Calculated properties

We ran rVV10 on Se3TeTiW [P3m1, trigonal] and found that its volume of the unit cell is 278.1 Å³ and its number of formula units Z is 2.
When Cu4S [P-421c, tetragonal] is calculated with r2SCAN (remark: doubtful), the volume of the unit cell is 135.9 Å³ and the number of formula units Z is 2.